Formula & Space group & Functional & Result \\
\hline
Ba$_{4}$MnZn$_{3}$Ge$_{4}$ (barium manganese zinc germanide) & I$\bar{4}$2m & HSEsol & volume of the unit cell (Z = 2) 619.6 Å³ \\
Ca$_{3}$Ag$_{2}$Ga intermetallic & Cmmm & hybrid DFT (HSE06) & volume of the unit cell (Z = 2) 307.4 Å³ \\
W$_{5}$Ti$_{3}$ intermetallic & Pm & EAM (force field) & volume of the unit cell (8 atoms) 136.5 Å³ \\
Sn$_{2}$GeSiO$_{8}$ & Cmmm & DFT (PBEsol) & volume of the unit cell 248.7 Å³; number of formula units Z 2; volume per atom 10.36 Å³ \\